First-principles data

BiAsN (C2/m, #12)
functional: r2SCAN+rVV10
remark: elastically unstable
second-order elastic constant C46: -0.1 GPa

Ru5VTa6 (Cmmm, #65)
functional: r²SCAN
second-order elastic constant C44: 89.4 GPa
second-order elastic constant C55: 92.7 GPa
second-order elastic constant C66: 108 GPa

Ni4GaAl3 (P4/mmm)
functional: r²SCAN
second-order elastic constant C11: 223 GPa
second-order elastic constant C12: 156 GPa
second-order elastic constant C13: 154 GPa
second-order elastic constant C33: 226 GPa
second-order elastic constant C44: 125 GPa
second-order elastic constant C66: 127 GPa

Pt2LaCa (Amm2, #38)
functional: r²SCAN
second-order elastic constant C11: 112 GPa
second-order elastic constant C12: 68.3 GPa
second-order elastic constant C13: 71.5 GPa
second-order elastic constant C22: 105 GPa
second-order elastic constant C23: 50.0 GPa
second-order elastic constant C33: 129 GPa

Ga8Ir3Er3 (Immm, #71)
functional: r²SCAN
second-order elastic constant C44: 61.0 GPa
second-order elastic constant C55: 83.2 GPa
second-order elastic constant C66: 51.2 GPa

LiGeBS4 (I-4)
functional: r²SCAN
second-order elastic constant C11: 79.3 GPa
second-order elastic constant C12: 16.0 GPa
second-order elastic constant C13: 40.8 GPa
second-order elastic constant C33: 69.1 GPa
second-order elastic constant C44: 38.9 GPa
second-order elastic constant C66: 23.2 GPa

AlY3S6 (Cmc2_1, #36)
functional: r²SCAN
second-order elastic constant C44: 25.3 GPa
second-order elastic constant C55: 27.1 GPa
second-order elastic constant C66: 24.8 GPa

Ag2GeS3 (Cc, #9)
functional: r²SCAN
second-order elastic constant C44: 13.6 GPa
second-order elastic constant C55: 12.0 GPa
second-order elastic constant C66: 11.6 GPa
second-order elastic constant C15: 7.7 GPa
second-order elastic constant C25: -7.6 GPa
second-order elastic constant C35: -1.2 GPa

C13H12Br2N4OPb (P-1)
functional: r2SCAN+rVV10
second-order elastic constant C11: 29.4 GPa
second-order elastic constant C12: 14.6 GPa
second-order elastic constant C13: 15.3 GPa
second-order elastic constant C22: 26.5 GPa
second-order elastic constant C23: 20.1 GPa
second-order elastic constant C33: 27.2 GPa